| Crystal | Symmetry | Method | Result |
|---|---|---|---|
| Y5NiIn2 | Pbam | DFT-r2SCAN | energy above the hull (EAH) 52 meV atom⁻¹; atomization energy per atom 4.18 eV/atom; Fermi-level density of states 0.75 per eV per atom; bare linear specific-heat coefficient γb 14.16 mJ/(mol K²); mass density 5.68 g cm⁻³ |
| antiperovskite Yb3SnO | Pm-3m | DFT-r2SCAN | energy above the hull (EAH) 0.0 meV atom⁻¹; atomization energy per atom 4.21 eV/atom; Fermi-level density of states 0.39 per eV per atom; bare linear specific-heat coefficient γb 4.60 mJ/(mol K²); mass density 10.08 g cm⁻³; formation energy with SOC -1.761 eV/atom |